First-principles data

| formula | symmetry | functional | remark | result |
|---|---|---|---|---|
| C4H9CdCl3N2O | P21/c | r2SCAN+rVV10 | - | single-crystal elastic constant C46 1.6 GPa |
| CuAu3Ga | P-1, triclinic | DFT (r2SCAN) | - | single-crystal elastic constant C11 173 GPa; single-crystal elastic constant C12 110 GPa; single-crystal elastic constant C13 133 GPa; single-crystal elastic constant C22 178 GPa; single-crystal elastic constant C23 138 GPa; single-crystal elastic constant C33 148 GPa |
| Ca4Te3S | P2/c | r2SCAN+rVV10 | - | single-crystal elastic constant C11 84.1 GPa; single-crystal elastic constant C12 23.0 GPa; single-crystal elastic constant C13 29.8 GPa; single-crystal elastic constant C22 83.4 GPa; single-crystal elastic constant C23 29.6 GPa; single-crystal elastic constant C33 77.1 GPa |
| Ba2AgSn2 | C2/m, monoclinic | DFT (r2SCAN) | - | single-crystal elastic constant C11 43.8 GPa; single-crystal elastic constant C12 26.5 GPa; single-crystal elastic constant C13 10.5 GPa; single-crystal elastic constant C22 57.4 GPa; single-crystal elastic constant C23 27.7 GPa; single-crystal elastic constant C33 59.2 GPa |
| Mg2Ga9Al | P4/mmm, tetragonal | DFT (r2SCAN) | - | single-crystal elastic constant C11 74.7 GPa; single-crystal elastic constant C12 54.2 GPa; single-crystal elastic constant C13 50.6 GPa; single-crystal elastic constant C33 80.2 GPa; single-crystal elastic constant C44 13.3 GPa; single-crystal elastic constant C66 14.5 GPa |
| Y5Pd4Cu | P4/mmm | DFT (r2SCAN) | - | single-crystal elastic constant C11 140 GPa; single-crystal elastic constant C12 66.8 GPa; single-crystal elastic constant C13 69.8 GPa; single-crystal elastic constant C33 134 GPa; single-crystal elastic constant C44 31.8 GPa; single-crystal elastic constant C66 33.0 GPa |
| Nb2RhAu2 | Immm, orthorhombic | DFT (r2SCAN) | - | single-crystal elastic constant C44 103 GPa; single-crystal elastic constant C55 7.4 GPa; single-crystal elastic constant C66 109 GPa |
| TmCoSn | Pnma | DFT (r2SCAN) | - | single-crystal elastic constant C11 131 GPa; single-crystal elastic constant C12 44.5 GPa; single-crystal elastic constant C13 48.7 GPa; single-crystal elastic constant C22 175 GPa; single-crystal elastic constant C23 57.3 GPa; single-crystal elastic constant C33 125 GPa |
| Ca4Hf4O11 | Pm, monoclinic | DFT (r2SCAN) | - | single-crystal elastic constant C11 264 GPa; single-crystal elastic constant C12 76.9 GPa; single-crystal elastic constant C13 114 GPa; single-crystal elastic constant C22 232 GPa; single-crystal elastic constant C23 80.0 GPa; single-crystal elastic constant C33 314 GPa |
| MgZn7O8 | Cm, monoclinic | DFT (r2SCAN) | - | single-crystal elastic constant C46 -0.2 GPa |
| Sc2P3N7 | P-421m | DFT (r2SCAN) | - | single-crystal elastic constant C11 421 GPa; single-crystal elastic constant C12 157 GPa; single-crystal elastic constant C13 67.0 GPa; single-crystal elastic constant C33 364 GPa; single-crystal elastic constant C44 77.9 GPa; single-crystal elastic constant C66 169 GPa |
| ThTl3 | Pm-3m, cubic | DFT (r2SCAN) | - | single-crystal elastic constant C11 91.5 GPa; single-crystal elastic constant C12 53.1 GPa; single-crystal elastic constant C44 32.5 GPa |
| CaMg4In2 | P4_2/mnm, tetragonal | DFT (r2SCAN) | elastically unstable | single-crystal elastic constant C11 41.9 GPa; single-crystal elastic constant C12 46.6 GPa; single-crystal elastic constant C13 24.8 GPa; single-crystal elastic constant C33 88.5 GPa; single-crystal elastic constant C44 24.3 GPa; single-crystal elastic constant C66 23.3 GPa |
| Sc6Rh7Ga16 | Fm-3m, cubic | DFT (r2SCAN) | - | single-crystal elastic constant C11 164 GPa; single-crystal elastic constant C12 113 GPa; single-crystal elastic constant C44 65.4 GPa |
| TeSO4 | Cc, monoclinic | DFT (r2SCAN) | - | single-crystal elastic constant C46 -9.3 GPa |
| HfZr4Ru | C2/m | DFT (r2SCAN) | - | single-crystal elastic constant C44 54.4 GPa; single-crystal elastic constant C55 49.5 GPa; single-crystal elastic constant C66 54.5 GPa; single-crystal elastic constant C15 7.9 GPa; single-crystal elastic constant C25 -1.4 GPa; single-crystal elastic constant C35 -4.5 GPa |
| Ti2FeCo2IrAl2 | P-4m2 | DFT (r2SCAN) | - | single-crystal elastic constant C11 346 GPa; single-crystal elastic constant C12 68.1 GPa; single-crystal elastic constant C13 129 GPa; single-crystal elastic constant C33 309 GPa; single-crystal elastic constant C44 133 GPa; single-crystal elastic constant C66 70.7 GPa |
| Hg3S2F2 | I2_13, cubic | DFT (r2SCAN) | - | single-crystal elastic constant C11 72.6 GPa; single-crystal elastic constant C12 22.9 GPa; single-crystal elastic constant C44 5.2 GPa |
| Sc6C2Bi3 | I4/mmm, tetragonal | DFT (r2SCAN) | - | single-crystal elastic constant C11 154 GPa; single-crystal elastic constant C12 56.2 GPa; single-crystal elastic constant C13 36.1 GPa; single-crystal elastic constant C33 127 GPa; single-crystal elastic constant C44 31.7 GPa; single-crystal elastic constant C66 67.6 GPa |
| C14H12F2MnO6 | P2_1/c, monoclinic | r2SCAN+rVV10 | - | single-crystal elastic constant C46 1.2 GPa |
| Ta2NbMoS8 | Pmm2, orthorhombic | r2SCAN+rVV10 | - | single-crystal elastic constant C11 210 GPa; single-crystal elastic constant C12 7.4 GPa; single-crystal elastic constant C13 61.0 GPa; single-crystal elastic constant C22 51.3 GPa; single-crystal elastic constant C23 8.0 GPa; single-crystal elastic constant C33 207 GPa |
| C7H6FNO | P2_1/c, monoclinic | r2SCAN+rVV10 | - | single-crystal elastic constant C11 12.5 GPa; single-crystal elastic constant C12 11.7 GPa; single-crystal elastic constant C13 7.4 GPa; single-crystal elastic constant C22 25.7 GPa; single-crystal elastic constant C23 8.8 GPa; single-crystal elastic constant C33 30.9 GPa |
| AgCrHfSe4 | Imma, orthorhombic | DFT (r2SCAN) | - | single-crystal elastic constant C11 97.9 GPa; single-crystal elastic constant C12 44.4 GPa; single-crystal elastic constant C13 57.7 GPa; single-crystal elastic constant C22 117 GPa; single-crystal elastic constant C23 59.1 GPa; single-crystal elastic constant C33 85.1 GPa |
| ZnGeO3 | Amm2, orthorhombic | DFT (r2SCAN) | - | single-crystal elastic constant C44 17.7 GPa; single-crystal elastic constant C55 39.5 GPa; single-crystal elastic constant C66 32.1 GPa |